## Pd2AuZn3 [P4/mmm], +0.5% biaxial strain in the (001) plane
GGA-PBEsol results
remark: without LO-TO splitting
highest phonon wavenumber at q = 0 (without LO–TO splitting): 205 cm^-1